Computed values

Q: What does DFT (r2SCAN) give for CaPd₃Al₂ (P6/mmm)?
A: The unit cell volume is 106.4 Å³ and the number of atoms in the cell is 6.

Q: What does DFT (r2SCAN) give for Ag₂AuAl (I4/mmm)?
A: The unit cell volume (Z = 2) is 133.0 Å³.

Task: estimate the r²SCAN+U result for MgMnTi2O6 (R3).
Answer: unit cell volume (hexagonal axes) 317.4 Å³ and number of formula units Z 3

Q: What does DFT (r2SCAN) give for BaMg₃Zn₂ (C2/m)?
A: The cell volume V (Z = 4) is 617.0 Å³.